Calculated properties

At the DFT (LDA) level, the (010) surface of KNaC2 (space group Pnma) (10.9 Å film) (remark: doubtful: it includes the strain energy of another functional's geometry) shows a surface energy of 0.48 J/m2.
At the r2SCAN+rVV10 level, CH₆N₂OS (space group P2₁/c, no. 14) shows an E_f of -0.48 eV/atom.
According to DFT-r2SCAN, Cd5ZnS5Se (space group Cm) has an a-axis length of 15.30 angstrom, a b of 4.113 angstrom and a c of 9.833 angstrom.
At the DFT-r2SCAN level, K2NiF4-type Ba₂O₄Sn (T/K = 600) shows a median mean free path of heat-carrying phonons of 18 nm, a median group velocity of heat-carrying phonons of 2.7 km s⁻¹ and a median relaxation time of heat-carrying phonons of 5.8 ps.
According to r2SCAN+rVV10, Au₃LiTe₄Zr (space group P4̄3m, no. 215) has a conduction-band effective mass of 0.21 m_0.
At the DFT-r2SCAN level, Y2Pt3Ge (space group R-3m) shows a plasma energy ħω_p of 4.52 eV, a root-mean-square Fermi velocity of 6.58 ×10⁵ m/s, a ρλ of 17.0 ×10⁻¹⁶ Ω m², a plasma frequency along the direction where it is lowest of 3.44 eV, a highest plasma frequency ωp in any direction of 6.13 eV and a resistivity scaling figure of merit ρλ for the best axis of 10.1 ×10⁻¹⁶ Ω m².
According to DFT-r2SCAN, F₉Ga₂In (space group P321, no. 150) has an abs(CQ) for Ga of 2.25 MHz and a frequency of the uppermost Ga NQR line of 1.13 MHz.
According to r2SCAN+rVV10 shifted to the HSE06 gap, C₁₃H₁₆N₄O₅ (space group Cc, no. 9) has a direct absorption onset at α = 1 μm⁻¹ of 3.97 eV, a calculated excess of the optical onset over the energy gap of 0.02 eV, a direct absorption onset at α = 10 μm⁻¹ of 4.53 eV, a linear absorption coefficient (direct transitions, 589 nm) of 0.00 per μm and a limiting efficiency of a 0.5-micrometre-thick solar cell based on the direct absorption spectrum of 0.0 %.
According to DFT-r2SCAN, inverse Heusler Fe₂NiSi has a local magnetic moment on Ni of 0.58 μB.
At the HSE06+BSE level, CaCl2 (space group Fm-3m) shows a binding energy Eb of the lowest-energy direct exciton of 0.739 eV and a RI at 589 nm (incl. excitons) of 1.942. In experiments on CaCl2 (hydrophilite, Pnnm), the refractive index is 1.605 (at 589 nm).
At the DFT-HSE06 level, CdZnSe2 (space group Cm) shows a min. optical phonon freq. at Γ (imag. as negative) of 40.19 cm^-1.
At the r2SCAN+rVV10 level, C₃H₁₀ClN₃S (space group P1̄, no. 2) shows an electric field gradient (EFG) Vzz at sulfur nuclei of 21.5 ×10²¹ V/m², an EFG asymmetry parameter η at the S site of 0.06, an abs(CQ) for S of 36.0 MHz, a frequency of the uppermost S NQR line of 18.0 MHz, an electric field gradient (EFG) Vzz at chlorine nuclei of -1.57 ×10²¹ V/m² and an EFG asymmetry parameter η at the Cl site of 0.86.
According to PBEsol+DMFT, nickel incorporated on the aluminum sublattice (NiAl) in Al₃FeZr₂ (space group P6₃/mmc, no. 194) (1 out of 18) (remark: not the ground state) has a largest long-lived d-shell local moment in the paramagnetic state of 0.644 μB and a largest instantaneous d-shell magnetic moment of 1.914 μB.
According to DFT-r2SCAN, Cu₃SiSr₂ (space group Pmm2, no. 25) has a calculated bandgap energy of 0.00 eV.
According to HSE06+D3, SiF4 (space group I-43m) (at 4 GPa) (remark: without LO-TO splitting) has a highest phonon wavenumber at q = 0 (without LO–TO splitting) of 989 cm^-1.
According to r2SCAN+rVV10, C18H10N2O2S2 (space group Cc) has a hole effective mass along the c axis of 3.3 m_0.